* rhombohedral Sr3Th3UN8 (strontium thorium uranium nitride) (space group R-3m): r2SCAN Bader volume averaged over Sr sites 18.5 Å³, Bader volume averaged over Th sites 20.1 Å³, Bader volume averaged over U sites 15.2 Å³, Bader volume averaged over N sites 18.6 Å³
* monoclinic K3CaHP2O8 (space group C2/m): r2SCAN Bader volume averaged over K sites 18.8 Å³, Bader volume averaged over Ca sites 11.6 Å³, Bader volume averaged over H sites 1.1 Å³, Bader volume averaged over P sites 2.8 Å³, Bader volume averaged over O sites 16.7 Å³
* tetragonal Nb2IrPd intermetallic (space group P4/mmm): r2SCAN Bader volume averaged over Nb sites 13.6 Å³, Bader volume averaged over Ir sites 18.6 Å³, Bader volume averaged over Pd sites 18.3 Å³
* KLi2AcI6 (space group R3): r2SCAN+rVV10 Bader volume averaged over K sites 22.7 Å³, Bader volume averaged over Li sites 4.3 Å³, Bader volume averaged over Ac sites 28.0 Å³, Bader volume averaged over I sites 53.9 Å³
* monoclinic PbSnCl4 (lead tin chloride) (space group P2_1/c): r2SCAN+rVV10 Bader volume averaged over Pb sites 24.3 Å³, Bader volume averaged over Sn sites 22.5 Å³, Bader volume averaged over Cl sites 31.4 Å³
* monoclinic Tl2ReBr4Cl2 (space group C2/m): r2SCAN+rVV10 Bader volume averaged over Tl sites 30.1 Å³, Bader volume averaged over Re sites 14.2 Å³, Bader volume averaged over Br sites 31.6 Å³, Bader volume averaged over Cl sites 27.3 Å³
* monoclinic La3Rh2Au4 intermetallic (space group C2/m): r2SCAN Bader volume averaged over La sites 21.6 Å³, Bader volume averaged over Rh sites 21.9 Å³, Bader volume averaged over Au sites 25.2 Å³
* K4NaHg3F12 (space group Im-3m): r2SCAN Bader volume averaged over K sites 22.1 Å³, Bader volume averaged over Na sites 7.8 Å³, Bader volume averaged over Hg sites 16.4 Å³, Bader volume averaged over F sites 17.1 Å³
* L12 AgAu3 (space group Pm-3m): r2SCAN Bader volume averaged over Ag sites 15.2 Å³, Bader volume averaged over Au sites 18.2 Å³
* monoclinic PtH2I6 (space group C2/c): r2SCAN+rVV10 Bader volume averaged over Pt sites 18.6 Å³, Bader volume averaged over H sites 8.0 Å³, Bader volume averaged over I sites 44.4 Å³
* cubic Nb3Ir intermetallic (space group Pm-3n): r2SCAN Bader volume averaged over Nb sites 14.8 Å³, Bader volume averaged over Ir sites 23.8 Å³
* orthorhombic MgPd2Si (magnesium palladium silicide) (space group Pnma): r2SCAN Bader volume averaged over Mg sites 6.0 Å³, Bader volume averaged over Pd sites 21.2 Å³, Bader volume averaged over Si sites 14.1 Å³
* C15H13ClN4O4 (space group P-1): r2SCAN+rVV10 Bader volume averaged over C sites 10.1 Å³, Bader volume averaged over H sites 5.6 Å³, Bader volume averaged over O sites 16.9 Å³, Bader volume averaged over N sites 15.7 Å³, Bader volume averaged over Cl sites 5.5 Å³
* Sr2AgIn4Ga3 (space group P-4m2): r2SCAN Bader volume averaged over Sr sites 21.0 Å³, Bader volume averaged over Ag sites 25.0 Å³, Bader volume averaged over In sites 26.9 Å³, Bader volume averaged over Ga sites 24.6 Å³
* rhombohedral In6PuO12 (indium plutonium oxide) (space group R-3): r2SCAN+U Bader volume averaged over In sites 12.0 Å³, Bader volume averaged over Pu sites 13.8 Å³, Bader volume averaged over O sites 13.1 Å³
* tetragonal VFe5Al2 intermetallic (space group I4/mmm): r2SCAN Bader volume averaged over V sites 10.4 Å³, Bader volume averaged over Fe sites 14.5 Å³, Bader volume averaged over Al sites 8.5 Å³